{"compound": "GeAsSe", "space_group": "Pnna, No. 52", "system": "sulfur at an interstitial site (S_{i})", "method": "the study of a defect (r2SCAN+rVV10, against HSE06's band edges)", "energy of formation of the defect with the Fermi energy at the gap centre, in the growth limit that favours it [eV]": 1.67, "midgap interstitial formation energy E_form relative to the elemental phase [eV]": 1.23}